Calculated properties

Sn4ZnAlIn4Mg2 [I222, no. 23] was studied in PBEsol (remark: doubtful), where its density of states within about 0.4 eV of the Fermi energy equals 0.370 states/eV per atom.

Within HSE06+D3(BJ), the point defect S_Te^0 in Hf3S3Se2Te [P3m1, no. 156] (36-atom supercell) is found to have a density of states within about 0.4 eV of the Fermi energy of 0.059 states/eV per atom.

Within rev-vdW-DF2, Pt3Ta2 [Fmmm, no. 69] is found to have a density of states within about 0.4 eV of the Fermi energy of 0.596 states/eV per atom.

Within HSE06, CuY3Mg3Si2 [P-62m, no. 189] is found to have a density of states within about 0.4 eV of the Fermi energy of 0.258 states/eV per atom.

Mo6Nb5Ta [Immm, no. 71] ((100) biaxial strain, ε = +3%) was studied in PBEsol, where its density of states within about 0.4 eV of the Fermi energy equals 0.713 states/eV per atom, its E_strain equals 27.84 meV per atom and its ⟨σ_∥⟩ (tension positive) equals 8.970 GPa.

Zr4Mg3 [P6_3/m, no. 176] was studied in HSE03, where its density of states within about 0.4 eV of the Fermi energy equals 0.724 states/eV per atom.

Within r2SCAN+SOC, Pt2YCa [Fm-3m, no. 225] is found to have a density of states within about 0.4 eV of the Fermi energy of 0.415 states/eV per atom.

Within HSEsol, the point defect Zr_Ti (6-fold site) in CuTi10Sb5 [C2, no. 5] (1/20 substitution) is found to have a density of states within about 0.4 eV of the Fermi energy of 0.538 states/eV per atom.